Formula & Symmetry & experimental value & Functional & Result \\
\hline
Sr2Ge & Fm-3m & - & r²SCAN & min. optical phonon freq. at Γ (imag. as negative) 120.5 cm-1; directionally averaged linear coefficient of thermal expansion (CTE) at room temperature 15.03 ppm/°C; average Grüneisen parameter at room temperature 1.250; Cp(300 K) 74.43 J/(mol K); entropy at 298.15 K 132.36 J/(mol K) \\
tantalum arsenide (Ta₃As) & I4̄ & - & r²SCAN & hull distance 19 meV per atom; E_coh 7.07 eV per atom; DOS at the Fermi level 0.48 per eV per atom; bare Sommerfeld coefficient 4.52 mJ/(mol K²); crystal density 14.98 g/cc; formation energy with SOC -0.400 eV per atom \\
A15 Cr & - & Cr (Im-3m): standard entropy 23.77 J/(mol K) & r²SCAN & vibrational entropy at 50 K 0.5 J/(mol K); vibrational entropy at 100 K 4.1 J/(mol K); vibrational entropy at 200 K 14.1 J/(mol K); vibrational entropy at 298 K 22.3 J/(mol K); vibrational entropy at 600 K 38.6 J/(mol K); vibrational entropy at 1000 K 51.1 J/(mol K) \\
rubidium aluminum antimonide (Rb₆AlSb₃) & P2₁/m & - & r2SCAN+rVV10 & vibrational entropy at 50 K 127 J/(mol K); vibrational entropy at 100 K 261 J/(mol K); vibrational entropy at 200 K 419 J/(mol K); vibrational entropy at 298 K 515 J/(mol K); vibrational entropy at 600 K 687 J/(mol K); vibrational entropy at 1000 K 814 J/(mol K) \\